Computed values

PBEsol run on Cs₅FH₄ (#166) finished: volume of the unit cell (hexagonal axes) = 886.3 Å³, number of atoms in the cell = 30
PET-OMat-S (machine-learned potential) run on InLuSr₂ (#225) finished: volume of the conventional unit cell = 571.7 Å³, number of atoms in the cell = 16
r²SCAN run on GeHfMn (#189) finished: cell volume V (9 atoms) = 149.1 Å³
PBE run on GaInSb₂ (#156) finished: volume of the conventional unit cell = 133.0 Å³, number of formula units Z = 1, volume per atom = 33.26 Å³
r²SCAN run on Sc2ZrP (Cmcm) finished: cell volume V = 320.6 Å³, number of atoms in the cell = 16, volume per atom = 20.04 Å³
r²SCAN run on Ba₂O₃Sr (#71) finished: volume of the conventional unit cell (12 atoms) = 238.8 Å³
r²SCAN run on FeIr8 (I4/mmm) finished: volume of the unit cell = 252.2 Å³, number of formula units Z = 2
PBEsol run on ordered Ta₀.₅Nb₀.₅W (#216) finished: unit-cell volume (16 atoms) = 263.3 Å³, volume per atom = 16.46 Å³
PET-OMAD-S (machine-learned potential) run on InAl4Sb5 (I-4) finished: cell volume V = 601.5 Å³, number of atoms in the cell = 20
PBEsol run on Br₂ClTl₃ (#71) finished: unit cell volume (12 atoms) = 409.2 Å³
r²SCAN run on Cu₁₆Se₃₂Si₈Sr₇Yb (#5) finished: volume of the conventional unit cell (Z = 2) = 3000 Å³, volume per atom = 23.44 Å³
LDA run on CrS₂ (#160) finished: unit cell volume (hexagonal axes) = 135.8 Å³, number of formula units Z = 3
r²SCAN+U run on MgMn₄O₈ (#12) finished: unit cell volume (Z = 2) = 267.8 Å³
PET-OMat-S (machine-learned potential) run on FeSi₂Ti₂ (#71) finished: cell volume (10 atoms) = 139.6 Å³
PBEsol run on pseudobrookite O₅Sc₂Ti finished: volume of the unit cell (Z = 4) = 394.9 Å³
LDA run on Hg₅Mg₂STe₆ (#160) finished: volume of the unit cell (hexagonal axes) = 1303 Å³, number of formula units Z = 3, volume per atom = 31.01 Å³
SevenNet-l3i5 (machine-learned potential) run on BrCl₅Cs₂Os (#107) finished: volume of the unit cell = 610.0 Å³, number of formula units Z = 2
r²SCAN+rVV10 run on Ra(NO3)2 (P21/m) finished: volume of the conventional unit cell (18 atoms) = 277.4 Å³
HSE06 run on ordered Cd₀.₅Zn₀.₅Te (#25) finished: volume of the conventional unit cell = 128.2 Å³, number of atoms in the cell = 4
vdW-DF3-opt2 run on In2BP3O12 (P63/m) finished: volume of the conventional unit cell = 453.2 Å³, number of formula units Z = 2
HSE06 run on B₃Nb₂VZr (#8) finished: volume of the conventional unit cell = 188.1 Å³, number of atoms in the cell = 14
OFR2 run on Au₂La₃ (#127) finished: unit-cell volume (10 atoms) = 281.8 Å³
vdW-DF3-opt2 run on half-Heusler NiSbTi finished: conventional cell volume = 206.5 Å³, number of atoms in the cell = 12
SevenNet-0 (machine-learned potential) run on CoNiSi₄ (#166) finished: unit-cell volume (hexagonal axes, 18 atoms) = 235.9 Å³
BEEF-vdW run on malayaite (CaO₅SiSn) finished: volume of the unit cell (Z = 4) = 407.7 Å³
r²SCAN+rVV10 run on BaCaTe₄ (#125) finished: unit-cell volume = 415.2 Å³, number of formula units Z = 2
r²SCAN run on K₂Te₃Zr (#11) finished: volume of the unit cell = 425.8 Å³, number of formula units Z = 2
r²SCAN0 run on Ba₂Cl₆Ra (#71) finished: cell volume V = 605.2 Å³, number of atoms in the cell = 18
AM05 run on AlMn₂Mo (#225) finished: cell volume = 197.0 Å³, number of atoms in the cell = 16
vdW-DF2 run on K₂Li₂Se₄Zr (#21) finished: volume of the conventional unit cell (Z = 2) = 547.9 Å³, volume per atom = 30.44 Å³
r²SCAN run on CoPt₈ (#139) finished: unit-cell volume = 269.0 Å³, number of atoms in the cell = 18
r²SCAN run on Nb₁₁W (#71) finished: unit cell volume = 427.5 Å³, number of formula units Z = 2